DFT results

At the r2SCAN+SOC level, Ir3Ni2V3 (#71) shows a Ni orbital magnetic moment (spin quantization axis along a) of 0.004 Bohr magnetons and a μ_orb of Ni (spins ∥ b) of 0.000 Bohr magnetons.
At the r2SCAN+SOC level, MnRhZn6 (#187) shows a Rh orbital moment for magnetization along the c axis of -0.004 Bohr magnetons and a Rh orbital magnetic moment (spin quantization axis along a) of 0.005 Bohr magnetons.
According to r2SCAN+SOC, AlC2Mn2Ti (#194) has a Ti orbital moment for magnetization along the c axis of -0.007 Bohr magnetons.
According to r2SCAN+SOC, MnNiS3 (#148) has a Ni orbital moment for magnetization along the c axis of 0.063 Bohr magnetons and a Ni orbital magnetic moment (spin quantization axis along a) of 0.067 Bohr magnetons.
At the r2SCAN+SOC level, CoNNi2Pd (#123) shows a N orbital magnetic moment (spin quantization axis along a) of 0.004 Bohr magnetons.
According to r2SCAN+SOC, Fe2GaMoN (#123) has a Mo orbital moment for magnetization along the c axis of -0.015 Bohr magnetons, a Ga orbital moment for magnetization along the c axis of 0.000 Bohr magnetons, a Mo orbital magnetic moment (spin quantization axis along a) of -0.012 Bohr magnetons and a Fe orbital magnetic moment (spin quantization axis along a) of 0.048 Bohr magnetons.
At the r2SCAN+SOC level, FeIrMoNi (#119) shows an Ir orbital magnetic moment (spin quantization axis along a) of 0.015 Bohr magnetons.
At the r2SCAN+SOC level, CoPd (#65) shows a μ_orb of Co (spins ∥ b) of 0.093 Bohr magnetons and a Co orbital magnetic moment (spin quantization axis along a) of 0.081 Bohr magnetons.
According to r2SCAN+SOC, CoGeMnRu (#216) has a Ru orbital moment for magnetization along [1 −1 1] of -0.006 Bohr magnetons, a Ge orbital moment for magnetization along [1 −1 1] of -0.002 Bohr magnetons and a Co orbital moment for magnetization along [110] of 0.036 Bohr magnetons.
At the r2SCAN+SOC level, MoFeRhPt (I-4m2) shows a Pt orbital moment for magnetization along the c axis of 0.013 Bohr magnetons.
According to r2SCAN+SOC, TaCrGa (Imma) has a Cr orbital moment for magnetization along the c axis of -0.050 Bohr magnetons and a Cr orbital magnetic moment (spin quantization axis along a) of -0.044 Bohr magnetons.
At the r2SCAN+SOC level, CoTeSe (P213) shows a Co orbital magnetic moment (spin quantization axis along a) of 0.057 Bohr magnetons, a Te orbital magnetic moment (spin quantization axis along a) of 0.009 Bohr magnetons and a Se orbital magnetic moment (spin quantization axis along a) of 0.004 Bohr magnetons.
At the r2SCAN+SOC level, Si3TiV4 (#140) shows a V orbital moment for magnetization along the c axis of -0.009 Bohr magnetons and a V orbital magnetic moment (spin quantization axis along a) of -0.009 Bohr magnetons.
According to r2SCAN+SOC, CoIrRuV (#47) has a μ_orb of Co (spins ∥ b) of 0.056 Bohr magnetons and a Co orbital moment for magnetization along the c axis of 0.039 Bohr magnetons.
According to r2SCAN+SOC, NiPd14Sb (#38) has a Ni orbital moment for magnetization along the c axis of 0.064 Bohr magnetons and a μ_orb of Ni (spins ∥ b) of 0.076 Bohr magnetons.
At the r2SCAN+SOC level, IrMn3Te8 (#166) shows an Ir orbital moment for magnetization along the c axis of 0.034 Bohr magnetons and a Mn orbital magnetic moment (spin quantization axis along a) of 0.051 Bohr magnetons.
According to r2SCAN+SOC, W3FeB3 (Cmcm) has a Fe orbital magnetic moment (spin quantization axis along a) of 0.137 Bohr magnetons and a μ_orb of Fe (spins ∥ b) of 0.080 Bohr magnetons.
According to r2SCAN+SOC, Ti5CoZn4 (P4/mmm) has a Co orbital moment for magnetization along the c axis of 0.036 Bohr magnetons and a Co orbital magnetic moment (spin quantization axis along a) of 0.040 Bohr magnetons.
At the r2SCAN+SOC level, Ag2Cr2RhS6 (C2/m) shows a m_orb(Cr) for M ∥ [−0.41 0 1] of -0.028 Bohr magnetons, a m_orb(Rh) for M ∥ [−0.41 0 1] of 0.008 Bohr magnetons, a μ_orb of Cr (spins ∥ b) of -0.023 Bohr magnetons and a μ_orb of Rh (spins ∥ b) of 0.002 Bohr magnetons.
According to r2SCAN+SOC, CrF6Sr (#148) has a Cr orbital moment for magnetization along the c axis of -0.022 Bohr magnetons.
At the r2SCAN+SOC level, Co5Fe2Ni (#139) shows a Ni orbital moment for magnetization along the c axis of 0.037 Bohr magnetons and a Ni orbital magnetic moment (spin quantization axis along a) of 0.037 Bohr magnetons.
According to r2SCAN+SOC, As2CrRu (#31) has a Ru orbital moment for magnetization along the c axis of 0.003 Bohr magnetons.
According to r2SCAN+SOC, CoCrSi (#62) has a μ_orb of Cr (spins ∥ b) of -0.002 Bohr magnetons, a μ_orb of Co (spins ∥ b) of 0.011 Bohr magnetons, a Cr orbital moment for magnetization along the c axis of -0.003 Bohr magnetons and a Co orbital moment for magnetization along the c axis of 0.016 Bohr magnetons.
At the r2SCAN+SOC level, CuMoO6Te (#113) shows a Cu orbital moment for magnetization along the c axis of 0.100 Bohr magnetons and a Cu orbital magnetic moment (spin quantization axis along a) of 0.051 Bohr magnetons.
According to r2SCAN+SOC, Cr2La2O9RaTi (#65) has a μ_orb of Cr (spins ∥ b) of -0.023 Bohr magnetons and a Cr orbital moment for magnetization along the c axis of -0.023 Bohr magnetons.
At the r2SCAN+SOC level, Al3IrTi2 (#194) shows a Ti orbital magnetic moment (spin quantization axis along a) of -0.009 Bohr magnetons.
According to r2SCAN+SOC, CrIrO6Y (#163) has a Cr orbital moment for magnetization along the c axis of -0.073 Bohr magnetons and a Cr orbital moment for magnetization along [1 −1 0] of -0.066 Bohr magnetons.
At the r2SCAN+SOC level, Co2GaW (#123) shows a Co orbital moment for magnetization along the c axis of 0.074 Bohr magnetons and a Co orbital magnetic moment (spin quantization axis along a) of 0.078 Bohr magnetons.
According to r2SCAN+SOC, χ-Co3W has a Co orbital moment for magnetization along [210] of 0.052 Bohr magnetons and a μ_orb of Co (spins ∥ b) of 0.054 Bohr magnetons.
According to r2SCAN+SOC, Cr2NiPt9 (P4/mmm) has a Cr orbital moment for magnetization along the c axis of 0.090 Bohr magnetons, a Ni orbital moment for magnetization along the c axis of 0.014 Bohr magnetons, a Cr orbital magnetic moment (spin quantization axis along a) of 0.094 Bohr magnetons and a Ni orbital magnetic moment (spin quantization axis along a) of 0.009 Bohr magnetons.
At the r2SCAN+SOC level, CaCoCuGe2 (#119) shows a Co orbital moment for magnetization along [110] of 0.079 Bohr magnetons.
According to r2SCAN+SOC, F6LiMnTl2 (#139) has a Mn orbital moment for magnetization along the c axis of -0.027 Bohr magnetons.